Calculated properties

Nb3Si2 [P4/mbm]
functional: MACE-MPA-0 (machine-learned potential)
conventional cell volume: 156.8 Å³
number of formula units Z: 2

AlBa3FO4 [#140]
functional: PBEsol
unit cell volume: 586.4 Å³
number of atoms in the cell: 36
volume per atom: 16.29 Å³

MgZr3Sc3Sn [Pm]
functional: LDA
conventional cell volume (8 atoms): 169.9 Å³

FeCo2Ga [Fm-3m]
functional: PBEsol
cell volume: 179.1 Å³
number of atoms in the cell: 16